1. m-hafnium dioxide, silicon dopant on a hafnium site next to a titanium dopant on a hafnium site: PBE0 (remark: Si_Hf–Ti_Hf(-4) may not be converged; some electrons of Si_Hf(-2) may be the host's own) binding energy (positive if they attract) (Si_Hf(-2) + Ti_Hf(-2) → Si_Hf–Ti_Hf(-4)) -0.36 eV